PET-MAD, on structures that it relaxed and DFT didn't gives the (10-10) face of AlTi4N3 MAX phase (remark: on (10−10), next to Al and Ti) a N2 dissociation barrier from the adsorbed state, with energies and relaxed structures from a machine-learned interatomic potential of 0.42 eV, a transition-state energy for N2 dissociation (MLIP energies and geometries) of -0.54 eV and a MLIP energy of adjacent coadsorbed N2 fragments (MLIP-relaxed structures) of -3.64 eV.